First-principles data

Within HISS, LaLuScAg3 [I4/mmm] is found to have a volume of the conventional unit cell of 567.9 Å³ and a number of atoms in the cell of 24. Ba2Pd [I4/mmm] was studied in PBEsol, where its volume of the unit cell (Z = 2) equals 223.5 Å³ and its volume per atom equals 37.26 Å³. CsKAgInCl6 [F-43m] was studied in PET-OMAD-S (machine-learned potential), where its cell volume V (40 atoms) equals 1101 Å³ and its volume per atom equals 27.53 Å³. Within r2SCAN+rVV10, chalcopyrite-type zinc tin phosphide is found to have a unit cell volume (16 atoms) of 357.8 Å³.